Computed values

| formula | space group | system | theory | remark | theoretical band gap [eV] |
|---|---|---|---|---|---|
| MgZrPtGa | F4̄3m | - | DFT-r2SCAN | - | 0.00 |
| Ni₄Pt₂P | P4/mmm | - | DFT-r2SCAN | - | 0.00 |
| Sc₂GaN₃ | Cmcm | - | HISS+SOC | - | 2.34 |
| columbite-type calcium metaniobate | - | - | DFT-HSE06 | - | 5.47 |
| MgAl₂TiO₆ | R3̄ | - | DD-r2SCANH | - | 6.50 |
| ZnFe₂GeN₄ | Pc | - | DFT-r2SCAN | - | 1.49 |
| Ba₄AlInSn₂Bi₂ | Pm | - | DFT-PBEsol | - | 0.00 |
| BaMgIrGa₂ | P4/mmm | - | DFT-r2SCAN | - | 0.00 |
| thallium astatide | Fm3̄m | (001) face, slab thickness = 10.5 Å | HISS | - | 2.69 |
| Ge₆S₅Te | C2/m | - | r2SCAN-L | doubtful: the gap is so narrow that the bands may be crossed or inverted | 0.11 |
| Sr₄CdHgAs₄ | Cm | - | vdW-DF2 | doubtful: the gap is so narrow that the bands may be crossed or inverted | 0.07 |
| AgMg₂InTe₄ | I4̄2m | - | HSE06 with spin-orbit coupling | - | 1.79 |
| LaPtGe2 | Cmcm | - | DFT-r2SCAN | - | 0.00 |
| Mn₇C | P4/mmm | - | DFT-r2SCAN | - | 0.00 |
| LaYScTe₃ | P2₁/m | - | DFT-HSE06 | - | 0.00 |
| CuSb₂Xe₄F₂₀ | I4̄ | - | DFT-HSE06 | - | 4.51 |